Simulation summary

SOGGA11 gives orthorhombic ordered Mg0.5Hg0.5S (Pmc2_1, orthorhombic) a cell volume of 209.2 Å³, a number of atoms in the cell of 8 and a volume per atom of 26.15 Å³.